{"formula": "ZnCs2Cl3F2", "sg": "Amm2", "xc": "SevenNet-l3i5 (machine-learned potential)", "conventional cell volume [Å³]": 469.6, "number of formula units Z": 2, "volume per atom [Å³]": 29.35}
{"formula": "Sn4Sr2PbBaO12", "sg": "P4/mmm", "xc": "DFT-PBEsol", "cell volume V (20 atoms) [Å³]": 272.5}
{"formula": "MoSiGe", "sg": "P3212", "xc": "MACE-MPA-0 (machine-learned potential)", "unit cell volume [Å³]": 129.5, "number of formula units Z": 3}
{"formula": "Ru2Ni2Sr2Si3Ge", "sg": "C2", "xc": "r2SCAN+rVV10", "unit cell volume [Å³]": 349.1, "number of atoms in the cell": 20, "volume per atom [Å³]": 17.45}
{"formula": "GaAlP2", "sg": "P3m1", "xc": "DFT-PBEsol", "unit-cell volume [Å³]": 81.15, "number of formula units Z": 1}
{"formula": "Fe2PCl", "sg": "P4mm", "xc": "DFT (LDA)", "remark": "doubtful", "cell volume V [Å³]": 60.09, "number of atoms in the cell": 4}
{"formula": "tantalum niobium nitride (TaNb5N6)", "sg": "P-6m2", "xc": "DFT-r2SCAN", "unit cell volume (Z = 1) [Å³]": 130.3}
{"formula": "PuPd2Si2", "sg": "I4/mmm", "xc": "DFT-PBEsol", "unit cell volume (Z = 2) [Å³]": 165.8}
{"formula": "scandium aluminum oxide (ScAlO3)", "sg": "R3c", "xc": "rigid-ion Morse (force field)", "unit-cell volume (hexagonal axes, 30 atoms) [Å³]": 301.2, "volume per atom [Å³]": 10.04}
{"formula": "TiSiO4", "sg": "P321", "xc": "DFT-PBEsol", "volume of the unit cell [Å³]": 227.8, "number of atoms in the cell": 12}
{"formula": "hafnium nitride (Hf3N2)", "sg": "R3m", "xc": "DFT-PBE", "volume of the unit cell (hexagonal axes) [Å³]": 209.8, "number of atoms in the cell": 15}
{"formula": "ZB InP", "xc": "GFN1-xTB (tight binding)", "conventional cell volume (Z = 4) [Å³]": 213.3}
{"formula": "rhodium hydride (Rh3H8)", "sg": "Pm-3m", "xc": "DFT-r2SCAN", "unit cell volume [Å³]": 74.03, "number of formula units Z": 1, "volume per atom [Å³]": 6.730}
{"formula": "hafnium titanium carbide (Hf3TiC4)", "sg": "Pm-3m", "xc": "DFT-r2SCAN", "unit-cell volume [Å³]": 95.76, "number of formula units Z": 1}
{"formula": "Ba2CuAs", "sg": "R-3m", "xc": "DFT-r2SCAN", "volume of the unit cell (hexagonal axes) [Å³]": 458.0, "number of formula units Z": 3}
{"formula": "BiSbS3", "sg": "R3m", "xc": "PBE+D3(BJ)", "conventional cell volume (hexagonal axes) [Å³]": 368.0, "number of formula units Z": 3, "volume per atom [Å³]": 24.53}